Calculated properties

Task: estimate the r²SCAN result for W₃N₂ (R3̄c).
Answer: density 16.87 g/cm³, mean distance to the nearest neighbour 2.088 Å, lattice constant a 5.004 Å and mean distance from the W site to its 4 nearest neighbours 2.131 Å